{"formula": "CaZrO3 (calcium zirconium trioxide)", "sg": "Cmcm, no. 63", "case": "(0 1 0) surface plane, 15.5 Å film", "xc": "PBEsol", "CBM depth below vacuum [eV]": 1.27}
{"formula": "GaIn3P4(2 1 0) surface", "sg": "P-43m, no. 215", "case": "half a plane of InGa termination above P, from the bulk band edges", "xc": "HSE06", "CBM depth below vacuum [eV]": 3.81}
{"formula": "C4H4N4O2Zn(1 1 -1) surface", "sg": "P2_1/c, no. 14", "case": "half a plane of O2H2 termination above N, from the bulk band edges", "xc": "r²SCAN+rVV10", "CBM depth below vacuum [eV]": 2.40}
{"formula": "HfMnO3(10-17) surface", "sg": "R-3, no. 148", "case": "O termination above Mn, O and HfO, from the bulk band edges", "xc": "r²SCAN+U", "CBM depth below vacuum [eV]": 1.97}